Calculated properties

strontium cobalt ruthenium oxide (Sr<sub>2</sub>CoRuO<sub>6</sub>) (space group C2/m, #12) by r2SCAN+U => number of electrons in occupied 3d states per Co atom 6.8, VBM-referenced center of mass of the occupied Co 3d partial DOS -5.36 eV, number of electrons in occupied 4d states per Ru atom 5.6, VBM-referenced center of mass of the occupied Ru 4d partial DOS -4.47 eV, number of electrons in occupied 2p states per O atom 5.1, VBM-referenced center of mass of the occupied O 2p partial DOS -3.05 eV
Na<sub>15</sub>Pb<sub>4</sub> intermetallic (space group I-43d, #220) by r²SCAN => imaginary part of the interband dielectric function at 0.5 eV 9.6, imaginary part of the interband dielectric function at 0.75 eV 10, imaginary part of the interband dielectric function at 1 eV 21, imaginary part of the interband dielectric function at 1.25 eV 29, imaginary part of the interband dielectric function at 1.5 eV 25, imaginary part of the interband dielectric function at 2 eV 16
Mn2Al3 (space group I4/mmm) by r2SCAN+rVV10 => E<sub>f</sub> -0.26 eV per atom; vs measured: Mn2Al3 (phase not stated): formation enthalpy -15.3 kcal/mol (298 K)
Hf2MnFe (space group Fm-3m) by r²SCAN => theoretical bandgap energy 0.00 eV
Ta<sub>4</sub>NiIr intermetallic (space group I422, #97) by r²SCAN => imaginary part of the interband dielectric function at 3 eV 19, imaginary part of the interband dielectric function at 5 eV 14
a-Al<sub>0.88</sub>Si<sub>0.12</sub>O<sub>1.21</sub>N<sub>0.23</sub> by r2SCAN with HSE06's shift (remark: a learned potential made the glass) => theoretical Tauc optical gap 5.100 eV, real part of the refractive index at 633 nm 1.730
Y3GaS6 (space group Cmc21), Mg on Y's site, site 8b at 0.18 0.4 0.09, in the growth that favours it most by r2SCAN with HSE06 band edges => charge-state +1 formation energy (E<sub>F</sub> at the VB maximum) -0.08 eV, charge-state -1 formation energy (E<sub>F</sub> at the VB maximum) 2.00 eV
indium phosphide (InP), vacancy-mediated sulfur diffusion on the phosphorus sublattice, charge state 0 by HSE => E<sub>m</sub> (3D) 2.23 eV, maximum saddle-point energy of jumps in which the solute moves 1.67 eV
Zr<sub>6</sub>Fe<sub>2</sub>Ir intermetallic (space group Immm, #71) by r²SCAN => Zr 4d partial density of states at the Fermi level per eV per Zr atom 0.80, Fe 3d partial density of states at the Fermi level per eV per Fe atom 0.56, Ir 5d partial density of states at the Fermi level per eV per Ir atom 0.22
CrRhBr6 (space group C2) by r2SCAN+U+rVV10 => energy above hull (E<sub>hull</sub>) 4 meV atom⁻¹, calculated density 5.02 g/cm^3
Ba<sub>3</sub>SeO<sub>6</sub> (space group C2/m, #12), (31-1)-oriented surface by r²SCAN => surface energy σ 0.64 J m-2
CuCoF4 (space group I4/mcm) by r2SCAN+U => mean atomic volume 10.6 Å^3/atom
Ba<sub>2</sub>TeF<sub>2</sub> (space group I4/mmm, #139), (101)-oriented surface, half a plane of Te termination above F by r2SCAN+rVV10 => position of filled surface states above the valence band edge 0.60 eV, average surface stress (f<sub>xx</sub> + f<sub>yy</sub>)/2 (positive in tension) -0.1 N/m
Nd<sub>2</sub>CuGe<sub>2</sub>O<sub>8</sub> (space group Cm, #8) by r2SCAN+U => total magnetic moment μ<sub>tot</sub> excluding 4f electrons 0.00 μB per formula unit
WFe<sub>2</sub>Pt intermetallic (space group I-4m2, #119) by r²SCAN => mean atomic volume 13.5 Å^3/atom
Nd(SO<sub>4</sub>)(OH) (space group P2<sub>1</sub>/c, #14), substitutional zirconium impurity at the neodymium site by r2SCAN with HSE06 band edges => E<sub>ZPL</sub> (hole capture, initial charge 0) 4.98 eV, reorganisation energy λ for hole capture by a centre of charge 0 1.21 eV, average phonon energy ⟨ħω⟩ for hole trapping at a defect of charge 0 72 meV, classical hole capture barrier (q = 0) 2.94 eV, luminescence band maximum for radiative capture of a hole by the defect with charge 0 3.77 eV, luminescence band width at 300 K for capture of a hole by the defect with charge 0 0.74 eV